With r²SCAN, we obtain for Ba3AlO5 (space group I4/mcm) an unscreened plasma frequency of 1.43 eV, a Fermi-surface rms average of vF of 1.57 ×10⁵ m/s, a λ × ρ0 of 42.0 ×10⁻¹⁶ Ω m², a smallest principal plasma frequency of 0.89 eV, a maximum plasma frequency of 1.63 eV and a ρλ along the most favorable axis of 34.2 ×10⁻¹⁶ Ω m².
Calculations on NiPd2Ga8 (space group C2/m) with r²SCAN yield an unscreened plasma frequency of 5.65 eV, a Fermi-surface rms average of vF of 8.48 ×10⁵ m/s, a λ × ρ0 of 13.8 ×10⁻¹⁶ Ω m², a smallest principal plasma frequency of 5.27 eV, a maximum plasma frequency of 6.09 eV and a ρλ along the most favorable axis of 12.4 ×10⁻¹⁶ Ω m².
With r²SCAN, we obtain for ZrNi15In4 (space group P4/mmm) an unscreened plasma frequency of 2.94 eV, a Fermi-surface rms average of vF of 2.47 ×10⁵ m/s, a λ × ρ0 of 18.0 ×10⁻¹⁶ Ω m², a smallest principal plasma frequency of 2.04 eV, a maximum plasma frequency of 3.29 eV and a ρλ along the most favorable axis of 14.3 ×10⁻¹⁶ Ω m².
With r²SCAN, we obtain for Au4GeP10 (space group R3m) an unscreened plasma frequency of 1.96 eV, a Fermi-surface rms average of vF of 5.65 ×10⁵ m/s, a λ × ρ0 of 74.8 ×10⁻¹⁶ Ω m², a smallest principal plasma frequency of 1.83 eV, a maximum plasma frequency of 2.02 eV and a ρλ along the most favorable axis of 70.5 ×10⁻¹⁶ Ω m².
Calculations on LaZn6Ga2 (space group P4/mmm) with r²SCAN yield an unscreened plasma frequency of 5.49 eV, a Fermi-surface rms average of vF of 8.91 ×10⁵ m/s, a λ × ρ0 of 15.6 ×10⁻¹⁶ Ω m², a smallest principal plasma frequency of 5.48 eV, a maximum plasma frequency of 5.51 eV and a ρλ along the most favorable axis of 14.4 ×10⁻¹⁶ Ω m².
With r²SCAN, we obtain for Lu5Si3 (space group P63/mcm) an unscreened plasma frequency of 2.09 eV, a Fermi-surface rms average of vF of 2.82 ×10⁵ m/s, a λ × ρ0 of 36.1 ×10⁻¹⁶ Ω m², a smallest principal plasma frequency of 2.07 eV, a maximum plasma frequency of 2.13 eV and a ρλ along the most favorable axis of 31.0 ×10⁻¹⁶ Ω m².
Calculations on Pd3GeBi2 (space group Cmc21) with r²SCAN yield an unscreened plasma frequency of 3.46 eV, a Fermi-surface rms average of vF of 5.51 ×10⁵ m/s, a λ × ρ0 of 25.0 ×10⁻¹⁶ Ω m², a smallest principal plasma frequency of 2.68 eV, a maximum plasma frequency of 3.84 eV and a ρλ along the most favorable axis of 21.5 ×10⁻¹⁶ Ω m².
With r²SCAN, we obtain for CaNiIrSi2 (space group I-4m2) an unscreened plasma frequency of 3.98 eV, a Fermi-surface rms average of vF of 4.90 ×10⁵ m/s, a λ × ρ0 of 16.5 ×10⁻¹⁶ Ω m², a smallest principal plasma frequency of 3.91 eV, a maximum plasma frequency of 4.11 eV and a ρλ along the most favorable axis of 16.1 ×10⁻¹⁶ Ω m².
With r²SCAN, we obtain for SrCa2Rh3O8 (space group R3m) an unscreened plasma frequency of 0.35 eV, a Fermi-surface rms average of vF of 1.08 ×10⁵ m/s, a λ × ρ0 of 474 ×10⁻¹⁶ Ω m², a smallest principal plasma frequency of 0.05 eV, a maximum plasma frequency of 0.43 eV and a ρλ along the most favorable axis of 322 ×10⁻¹⁶ Ω m².
Calculations on Sc8RhAg2 (space group C2/m) with r²SCAN yield an unscreened plasma frequency of 1.48 eV, a Fermi-surface rms average of vF of 1.97 ×10⁵ m/s, a λ × ρ0 of 47.3 ×10⁻¹⁶ Ω m², a smallest principal plasma frequency of 1.39 eV, a maximum plasma frequency of 1.53 eV and a ρλ along the most favorable axis of 42.0 ×10⁻¹⁶ Ω m².
With r²SCAN, we obtain for Y2AgAu3Zn4 (space group P-4m2) an unscreened plasma frequency of 5.49 eV, a Fermi-surface rms average of vF of 7.01 ×10⁵ m/s, a λ × ρ0 of 11.7 ×10⁻¹⁶ Ω m², a smallest principal plasma frequency of 4.22 eV, a maximum plasma frequency of 6.03 eV and a ρλ along the most favorable axis of 9.83 ×10⁻¹⁶ Ω m².
Calculations on IrO2F (space group Cc) with r²SCAN yield an unscreened plasma frequency of 0.72 eV, a Fermi-surface rms average of vF of 1.58 ×10⁵ m/s, a λ × ρ0 of 168 ×10⁻¹⁶ Ω m², a smallest principal plasma frequency of 0.40 eV, a maximum plasma frequency of 1.11 eV and a ρλ along the most favorable axis of 76.8 ×10⁻¹⁶ Ω m².